HSE06 hybrid DFT predicts that GaAlB$_2$P$_4$ in Pm, #6 (-2.4% biaxial strain in the (100) plane) has a lowest optical phonon at the zone centre (negative if imaginary) of 84.37 cm⁻¹. r2SCAN+rVV10 gives PtBr$_2$ in R$\bar{3}$m, #166 a bulk over shear modulus of 2.65, a longitudinal sound speed of 1.84 km/s, a transverse sound speed of 0.92 km/s, a mean sound speed of 1.03 km/s, a Debye temperature of 103 K and a minimum lattice thermal conductivity of 0.23 W/(m K). r2SCAN meta-GGA gives Ta$_2$CAs in R3m, #160 a volume of 14 Å³ per atom. HSE06 hybrid DFT gives WAu$_4$ in I4/mmm, #139 a theoretical band gap of 0.0 eV. r2SCAN meta-GGA gives Y2MgZn4Ga3 in P-4m2 a states at the Fermi level per eV per atom of its element (Y 4d) of 0.67, a states at the Fermi level per eV per atom of its element (Zn 3d) of 0.010, a states at the Fermi level per eV per atom of its element (Ga 4s) of 0.019 and a states at the Fermi level per eV per atom of its element (Ga 4p) of 0.27. r2SCAN meta-GGA predicts that WFeB in Pnma (remark: without LO-TO splitting) has a highest zone-center phonon frequency of 569 cm⁻¹. r2SCAN meta-GGA predicts that Ba$_3$TeO$_6$ in R$\bar{3}$, #148 has a mean electron effective mass of 0.64 electron masses. r2SCAN meta-GGA predicts that Pd$_5$Ag$_2$Bi in I4/mmm, #139 has a volume of 17 Å³ per atom.